DFT results

[r2SCAN meta-GGA] Al4Y2Ca2O11 in No. 8: magnetic moment = 0.00 μB/formula unit
[AM05] Co2Ru in No. 164 (remark: another spin order may be lower): magnetic moment = 2.91 μB/formula unit